Simulation summary

Within r2SCAN+U + spin-orbit coupling, n-type carriers in CdCl2-type NiO2 is found to have a thermopower S with 1e+18 carriers/cm³ at 900 K of -791 uV/K, a thermopower S with 1e+19 carriers/cm³ at 900 K of -597 uV/K, a thermopower S with 1e+20 carriers/cm³ at 900 K of -400 uV/K and a thermopower S with 1e+21 carriers/cm³ at 900 K of -212 uV/K.
N-type carriers in InBiBa2O6 (Fm-3m, No. 225) was studied in HSE06 + spin-orbit coupling, where its thermopower S with 1e+18 carriers/cm³ at 900 K equals -371 uV/K, its thermopower S with 1e+19 carriers/cm³ at 900 K equals -207 uV/K and its thermopower S with 1e+20 carriers/cm³ at 900 K equals -71 uV/K.
Within HSE06 + spin-orbit coupling, holes in Cu2SiS3 (Cmc2_1, No. 36) is found to have a thermopower S with 1e+18 carriers/cm³ at 900 K of 704 uV/K, a thermopower S with 1e+19 carriers/cm³ at 900 K of 506 uV/K, a thermopower S with 1e+20 carriers/cm³ at 900 K of 313 uV/K and a thermopower S with 1e+21 carriers/cm³ at 900 K of 154 uV/K.
N-type carriers in ordered Sn0.5Ge0.5Te (Pm, No. 6) was studied in HSE06 + spin-orbit coupling, where its thermopower S with 1e+19 carriers/cm³ at 900 K equals -150 uV/K, its thermopower S with 1e+20 carriers/cm³ at 900 K equals -208 uV/K and its thermopower S with 1e+21 carriers/cm³ at 900 K equals -134 uV/K.
Within r2SCAN + spin-orbit coupling, holes in ZnSrO2 (P3_121, No. 152) is found to have a thermopower S with 1e+18 carriers/cm³ at 900 K of 867 uV/K, a thermopower S with 1e+19 carriers/cm³ at 900 K of 669 uV/K, a thermopower S with 1e+20 carriers/cm³ at 900 K of 471 uV/K and a thermopower S with 1e+21 carriers/cm³ at 900 K of 274 uV/K.
Holes in rock-salt PbSe (Fm-3m, No. 225) was studied in HSE06 + spin-orbit coupling, where its thermopower S with 1e+18 carriers/cm³ at 900 K equals 15 uV/K, its thermopower S with 1e+19 carriers/cm³ at 900 K equals 153 uV/K, its thermopower S with 1e+20 carriers/cm³ at 900 K equals 187 uV/K and its thermopower S with 1e+21 carriers/cm³ at 900 K equals 118 uV/K.
N-type carriers in Ga4BaO7 (P6_3/m, No. 176) was studied in HSE06 + spin-orbit coupling, where its thermopower S with 1e+18 carriers/cm³ at 900 K equals -493 uV/K, its thermopower S with 1e+19 carriers/cm³ at 900 K equals -298 uV/K and its thermopower S with 1e+20 carriers/cm³ at 900 K equals -125 uV/K.
N-type carriers in BiAgTe2 (R-3m, No. 166) was studied in HSE06 + spin-orbit coupling, where its thermopower S with 1e+18 carriers/cm³ at 900 K equals 21 uV/K, its thermopower S with 1e+19 carriers/cm³ at 900 K equals 2 uV/K, its thermopower S with 1e+20 carriers/cm³ at 900 K equals -133 uV/K and its thermopower S with 1e+21 carriers/cm³ at 900 K equals -106 uV/K.
Within r2SCAN + spin-orbit coupling, holes in SnCdNa2 (P6_3/mmc, No. 194) (remark: The undoped crystal's own electrons and holes change the coefficient by 10 μV/K or more up to 10²⁰ per cm³ at 300 K, up to 10²⁰ at 600 K and up to 10²⁰ at 900 K, and the second set's often at heavier doping and lower temperature too. Those values, of which some even have their sign reversed, hang on the overlap, and on giving electrons and holes the same relaxation time. r2SCAN can close a real gap) is found to have a thermopower S with 1e+18 carriers/cm³ at 900 K of 4 uV/K, a thermopower S with 1e+19 carriers/cm³ at 900 K of 7 uV/K, a thermopower S with 1e+20 carriers/cm³ at 900 K of 30 uV/K and a thermopower S with 1e+21 carriers/cm³ at 900 K of 71 uV/K.
Within r2SCAN + spin-orbit coupling, holes in HgCu2GeTeS3 (Cm, No. 8) (remark: The undoped crystal's own electrons and holes change the coefficient by 10 μV/K or more up to 10¹⁸ per cm³ at 300 K, up to 10¹⁹ at 600 K and up to 10²⁰ at 900 K, and the second set's often at heavier doping and lower temperature too. Those values, of which some even have their sign reversed, hang on the gap, and on giving electrons and holes the same relaxation time. r2SCAN usually makes a gap too narrow. HSE06 gives these bands a gap of 0.80 eV) is found to have a thermopower S with 1e+18 carriers/cm³ at 900 K of -102 uV/K, a thermopower S with 1e+19 carriers/cm³ at 900 K of -49 uV/K, a thermopower S with 1e+20 carriers/cm³ at 900 K of 267 uV/K and a thermopower S with 1e+21 carriers/cm³ at 900 K of 167 uV/K.
Within r2SCAN + spin-orbit coupling, n-type carriers in Ca3Te2S (P-3m1, No. 164) is found to have a thermopower S with 1e+18 carriers/cm³ at 900 K of -638 uV/K, a thermopower S with 1e+19 carriers/cm³ at 900 K of -440 uV/K, a thermopower S with 1e+20 carriers/cm³ at 900 K of -247 uV/K and a thermopower S with 1e+21 carriers/cm³ at 900 K of -86 uV/K.
Within r2SCAN + spin-orbit coupling, holes in V2Ba2O7 (P-1, No. 2) (remark: The holes are so heavy that they may hop rather than move in bands, which the calculation assumes) is found to have a thermopower S with 1e+18 carriers/cm³ at 900 K of 796 uV/K, a thermopower S with 1e+19 carriers/cm³ at 900 K of 598 uV/K, a thermopower S with 1e+20 carriers/cm³ at 900 K of 399 uV/K and a thermopower S with 1e+21 carriers/cm³ at 900 K of 200 uV/K.
Holes in PdBi2O4 (P4/ncc, No. 130) was studied in r2SCAN + spin-orbit coupling (remark: The undoped crystal's own electrons and holes change the coefficient by 10 μV/K or more up to 10¹⁹ per cm³ at 300 K, up to 10²⁰ at 600 K and up to 10²⁰ at 900 K, and the second set's often at heavier doping and lower temperature too. Those values hang on the gap, and on giving electrons and holes the same relaxation time. r2SCAN usually makes a gap too narrow. HSE06 gives these bands a gap of 1.43 eV), where its thermopower S with 1e+18 carriers/cm³ at 900 K equals 10 uV/K, its thermopower S with 1e+19 carriers/cm³ at 900 K equals 23 uV/K, its thermopower S with 1e+20 carriers/cm³ at 900 K equals 132 uV/K and its thermopower S with 1e+21 carriers/cm³ at 900 K equals 130 uV/K.
N-type carriers in YSc3B4O12 (R32, No. 155) was studied in HSE06 + spin-orbit coupling (remark: The electrons are so heavy that they may hop rather than move in bands, which the calculation assumes), where its thermopower S with 1e+18 carriers/cm³ at 900 K equals -837 uV/K, its thermopower S with 1e+19 carriers/cm³ at 900 K equals -639 uV/K, its thermopower S with 1e+20 carriers/cm³ at 900 K equals -440 uV/K and its thermopower S with 1e+21 carriers/cm³ at 900 K equals -239 uV/K.
Holes in PdPb2Cl6 (P2_1/c, No. 14) was studied in HSE06 + spin-orbit coupling, where its thermopower S with 1e+18 carriers/cm³ at 900 K equals 754 uV/K, its thermopower S with 1e+19 carriers/cm³ at 900 K equals 556 uV/K, its thermopower S with 1e+20 carriers/cm³ at 900 K equals 357 uV/K and its thermopower S with 1e+21 carriers/cm³ at 900 K equals 160 uV/K.
Within HSE06 + spin-orbit coupling, n-type carriers in AlZnON (Pmc2_1, No. 26) is found to have a thermopower S with 1e+18 carriers/cm³ at 900 K of -483 uV/K, a thermopower S with 1e+19 carriers/cm³ at 900 K of -288 uV/K and a thermopower S with 1e+20 carriers/cm³ at 900 K of -118 uV/K.
Within HSE06 + spin-orbit coupling, holes in ZnSrCl4 (I4_1/a, No. 88) is found to have a thermopower S with 1e+18 carriers/cm³ at 900 K of 810 uV/K, a thermopower S with 1e+19 carriers/cm³ at 900 K of 612 uV/K, a thermopower S with 1e+20 carriers/cm³ at 900 K of 414 uV/K and a thermopower S with 1e+21 carriers/cm³ at 900 K of 217 uV/K.
N-type carriers in Ca3Ge2P4 (P2_1/c, No. 14) was studied in r2SCAN + spin-orbit coupling (remark: The undoped crystal's own electrons and holes change the coefficient by 10 μV/K or more up to 10¹⁸ per cm³ at 900 K, and the second set's often at heavier doping and lower temperature too. Those values hang on the gap, and on giving electrons and holes the same relaxation time. r2SCAN usually makes a gap too narrow. HSE06 gives these bands a gap of 1.37 eV), where its thermopower S with 1e+18 carriers/cm³ at 900 K equals -614 uV/K, its thermopower S with 1e+19 carriers/cm³ at 900 K equals -470 uV/K, its thermopower S with 1e+20 carriers/cm³ at 900 K equals -275 uV/K and its thermopower S with 1e+21 carriers/cm³ at 900 K equals -94 uV/K.
Within HSE06 + spin-orbit coupling, n-type carriers in emplectite CuBiS2 is found to have a thermopower S with 1e+18 carriers/cm³ at 900 K of -600 uV/K, a thermopower S with 1e+19 carriers/cm³ at 900 K of -548 uV/K, a thermopower S with 1e+20 carriers/cm³ at 900 K of -355 uV/K and a thermopower S with 1e+21 carriers/cm³ at 900 K of -170 uV/K.
Holes in Zn2BaSb2 (Pnma, No. 62) was studied in HSE06 + spin-orbit coupling, where its thermopower S with 1e+18 carriers/cm³ at 900 K equals -55 uV/K, its thermopower S with 1e+19 carriers/cm³ at 900 K equals -27 uV/K and its thermopower S with 1e+20 carriers/cm³ at 900 K equals 124 uV/K.
Within HSE06 + spin-orbit coupling, holes in ZnCa2SbN (P4/mmm, No. 123) is found to have a thermopower S with 1e+18 carriers/cm³ at 900 K of 24 uV/K, a thermopower S with 1e+19 carriers/cm³ at 900 K of 25 uV/K, a thermopower S with 1e+20 carriers/cm³ at 900 K of 31 uV/K and a thermopower S with 1e+21 carriers/cm³ at 900 K of 42 uV/K.
Within HSE06, n-type carriers in Bi2TmO4Cl (P4/mmm, No. 123) is found to have a thermopower S with 1e+18 carriers/cm³ at 900 K of -478 uV/K, a thermopower S with 1e+19 carriers/cm³ at 900 K of -283 uV/K and a thermopower S with 1e+20 carriers/cm³ at 900 K of -115 uV/K.
Electrons in TbS2 (P21/c) was studied in r2SCAN + spin-orbit coupling (remark: The undoped crystal's own electrons and holes change the coefficient by 10 μV/K or more up to 10¹⁸ per cm³ at 600 K and up to 10¹⁹ at 900 K, and the second set's often at heavier doping and lower temperature too. Those values hang on the gap, and on giving electrons and holes the same relaxation time. r2SCAN usually makes a gap too narrow. In the DFT code and without spin-orbit coupling, HSE06 gives these bands a gap of 1.06 eV), where its thermopower S with 1e+18 carriers/cm³ at 900 K equals -56 uV/K, its thermopower S with 1e+19 carriers/cm³ at 900 K equals -291 uV/K and its thermopower S with 1e+20 carriers/cm³ at 900 K equals -140 uV/K.
Holes in Ba2ZnWO6 (Fm-3m) was studied in HSE06 + spin-orbit coupling, where its thermopower S with 1e+18 carriers/cm³ at 900 K equals 883 uV/K, its thermopower S with 1e+19 carriers/cm³ at 900 K equals 685 uV/K, its thermopower S with 1e+20 carriers/cm³ at 900 K equals 486 uV/K and its thermopower S with 1e+21 carriers/cm³ at 900 K equals 288 uV/K.